Simulation summary

compound; symmetry; functional; remark; result
corundum vanadium sesquioxide; -; GGA-PBEsol; other calculations of this phase find no net moment; total magnetic moment 2.17 μB/formula unit
trigonal AgCoMnF6; P321; PBE+U; another spin order may be lower; total magnetic moment per formula unit 7.00 μB
tetragonal VMnCoAl; P4mm; r²SCAN; -; net moment 0.19 μB per formula unit
cubic Cs2KNiF6; Fm-3m; r2SCAN+U; -; total spin moment 3.0 μB/formula unit
cubic Sr2TiRuO6; Fm-3m; SCAN+rVV10; -; magnetic moment 2.0 μB per formula unit
rhombohedral Tl3UNp3S8; R-3m; r2SCAN+rVV10; -; net moment 14.00 μB/formula unit
MnCoIr4Al2; P4/mmm; r²SCAN; -; magnetic moment 0.00 μB per formula unit
tetragonal UAu2Si2; P4/nmm; GGA-PBEsol; not the ground state; magnetic moment per formula unit 2.53 μB
monoclinic Co4CuPt3; Cm; GGA-PBEsol; another spin order may be lower; net moment 8.19 μB per formula unit
orthorhombic Ta2SbO6F3; I222; GGA-PBEsol; -; total spin moment 0.00 μB per formula unit
orthorhombic CsGaOBr2; Pbcm; r²SCAN; -; total magnetic moment per formula unit 0.00 μB
orthorhombic TiNiSi; Pnma; r²SCAN; -; net magnetic moment per formula unit 0.00 μB